First-principles data

At the r²SCAN level, Fe3MnC4 [Pmm2] shows an atomic volume of 8 A^3/atom.
At the rev-vdW-DF2 level, Sn2HfS6 [C2/m] (using the HfSn2Se6 cell parameters) shows a calculated band gap Eg of 0.4 eV.
According to PBEsol+DMFT, Zn3Rh2Y3 [P-62m] has a largest lasting magnetic moment of any d shell in the paramagnetic regime of 0.037 Bohr magnetons, an instantaneous d-shell moment (maximum over sites) of 1.129 Bohr magnetons and a QP mass enhancement of 1.021.
At the r²SCAN level, TlPt3O4 [Fm-3m] shows a mean net atomic charge of Tl from Bader analysis of 1.02 e, a mean net atomic charge of Pt from Bader analysis of 0.91 e and a mean net atomic charge of O from Bader analysis of -0.93 e.
At the r²SCAN level, HfTiNi4 [F-43m] shows a number of electrons in occupied 5d states per Hf atom of 3.2, a barycentre of the filled part of the Hf 5d band referenced to the Fermi energy of -2.90 eV, a number of electrons in occupied 3d states per Ti atom of 2.8, a barycentre of the filled part of the Ti 3d band referenced to the Fermi energy of -2.23 eV, a number of electrons in occupied 3d states per Ni atom of 8.8 and a barycentre of the filled part of the Ni 3d band referenced to the Fermi energy of -2.42 eV.
At the r2SCAN+rVV10 level, InPmPbBr6 [P-31c] shows an electron DOS mass mde of 4.9 m_e, a conduction-band effective DOS at room temperature of 2.7e+20 cm^-3, an E_CB2 − E_CB1 of 0.00 eV, a mh* of 1.4 m_e, a hole DOS mass mdh of 1.4 m_e and a Nv at room temperature of 4.2e+19 cm^-3.
At the r²SCAN level, FeY2 [C2/m] shows a formation energy per atom of 0.1 eV per atom.
At the r2SCAN shifted to the HSE06 gap level, RhLi3O4 [C2/m] shows a calculated E_onset − Eg of 0.17 eV, a lowest photon energy with direct absorption coefficient α_dir ≥ 10 μm⁻¹ of 2.40 eV, an α_direct at λ = 589 nm of 0.00 per μm and an ideal solar cell efficiency η (thickness L = 0.5 μm, direct absorption) of 18.0 %.